Simulation summary

Task: estimate the r²SCAN result for monoclinic SnZnLiNaSe4 (Pc, #7).
Answer: average electron effective mass 0.30 m_0

Q: What does r²SCAN give for tetragonal PdRhBaSb2 (P4/nmm, #129)?
A: The average QTAIM charge of Ba is 1.30 e, the average QTAIM charge of Rh is -0.59 e, the average QTAIM charge of Pd is -0.67 e and the average QTAIM charge of Sb is -0.02 e.

Q: What does r2SCAN+U+rVV10 give for MgCr2F12 (P-1)?
A: The average QTAIM charge of Mg is 1.81 e, the average QTAIM charge of Cr is 2.50 e and the average QTAIM charge of F is -0.57 e.

Q: What does r²SCAN give for trigonal Cu2PuP2 (P-3m1, #164)?
A: The nearest-neighbour Cu–P distance is 2.35 angstrom and the nearest-neighbour Pu–P distance is 2.81 angstrom.

Task: estimate the r2SCAN0 result for Laves phase Bi2Cs (Fd-3m, #227).
Answer: unit-cell parameter a 9.743 angstrom
In experiments on it, a = 9.746 Å (C15).

Task: estimate the r2SCAN+rVV10 result for a-Zr0.55Ti0.25Hf0.2O2 (remark: a learned potential made the glass).
Answer: minimum thermal conductivity at 300 K (Cahill-Pohl model) 1.1 W m⁻¹ K⁻¹, high-temperature limit of the Cahill-Pohl minimum thermal conductivity 1.2 W m⁻¹ K⁻¹, P-wave velocity V_P 5.77 km s⁻¹ and v_T 2.95 km s⁻¹

Q: What does r²SCAN give for the (311) surface of Ti2Ni (Fd-3m)?
A: The surface energy σ is 2.21 J/m².

Task: estimate the r2SCAN+rVV10 with HSE06 band edges result for PrSF(001) grown on Li2S(111) (remark: 4f levels left out).
Answer: VBO (PrSF relative to Li2S) -1.02 eV and CBO (PrSF relative to Li2S) -3.26 eV

Task: estimate the r2SCAN+rVV10 result for the Th3N4(0001)/ZnSe(111)B interface, lattice match 2.
Answer: separation work 1.28 J/m², shortest distance across the interface 1.87 angstrom and interface dipole -0.305 eV

Q: What does WC give for cubic Ni4AgNb (F-43m, #216)?
A: The DOS within ~0.2 eV of E_F is 0.675 states/eV per atom.

Q: What does r²SCAN give for tetragonal Ga2AuRh4Cr (P4/mmm, #123)?
A: The magnetic moment per atom is 0.00 Bohr magnetons per atom.

Q: What does r²SCAN give for d-type CuKF3?
A: The VB1–VB2 splitting in the spin channel of the VBM is 0.00 eV.